Simulation summary

CaYAgTe2Se (Cmcm) by r²SCAN and r²SCAN+rVV10 → electronic dielectric constant 8.43, phonon contribution to the static permittivity 10.7, optical index n 2.90, birefringence magnitude 0.096, sub-bandgap reflectance 0.238, clamped-ion polarisability 27.8 Å³ per formula unit
N2ScTi2 (R-3m, rhombohedral) by DFT-r2SCAN → ρ_ph(300 K) along the best-conducting direction (r2SCAN) 37.14 micro-ohm cm, resistivity anisotropy ρ_max/ρ_min (r2SCAN) 1.09, phonon-limited resistivity at 77 K from the Ziman formula (r2SCAN) 2.41 micro-ohm cm, r2SCAN relative temperature coefficient of the electron-phonon resistivity, d(ln ρ)/dT, at 300 K 0.448 % per K, Drude relaxation time at 300 K (r2SCAN) 12.6 fs, intraband plasma energy at the r2SCAN level 3.19 eV
Ca3MgP6Pa2 (C2/m, monoclinic) by DFT-r2SCAN → n-type DOS effective mass 1.1 m_e, N_c at 300 K 3e+19 cm⁻³, spacing of the two lowest CBs 0.21 eV, hole effective mass 2.8 m_e, m_dh* 6.5 m_e, N_V (300 K) 4.1e+20 cm⁻³
LaBiCu2O2S2 (P4mm), O vacancy, in the growth that favours it most by r²SCAN with HSE06 band edges (remark: further charges may be stable) → energy of formation for net charge +2 with the electron chemical potential at the VBM 0.24 eV, energy of formation for net charge 0 with the electron chemical potential at the VBM 1.94 eV
Ba2SSe (R-3m, rhombohedral), (10-14) surface, Ba2SSe-terminated, with Ba2SSe beneath, from the bulk band edges by r²SCAN+rVV10 → surface EA 2.22 eV
amorphous As40Ge10Se50 by r²SCAN+rVV10 (remark: a learned potential made the glass) → density 4.377 g/cm3, Young modulus 15.8 GPa, mean coordination number (MCN) 2.61, mean bond length ⟨d⟩ 2.430 Å, formation energy -0.0558 eV per atom
Rh3Sc2Si (P63/mmc, hexagonal) by DFT-r2SCAN → mean imaginary part of the interband dielectric function from 800 to 2500 nm 41
TiPtGe(100)/Cu2CdGeSe4(001) interface by r²SCAN+rVV10 → work per unit area to separate the interface into two free surfaces 2.02 J m-2, minimum interfacial distance 2.50 Å, dipole-induced potential shift at the interface -0.10 eV